According to r2SCAN, Ba3P4O13 (space group P-1, no. 2) has an elastic constant C11 of 110 GPa, an elastic constant C12 of 39.1 GPa, an elastic constant C13 of 31.2 GPa, an elastic constant C22 of 109 GPa, an elastic constant C23 of 20.3 GPa and an elastic constant C33 of 87.2 GPa.
At the PBEsol level, K2AuLiS2 (space group C2/m, no. 12) shows a vt (polycrystal) of 1.535 km s⁻¹ and a Debye temperature from elastic constants of 167.2 K.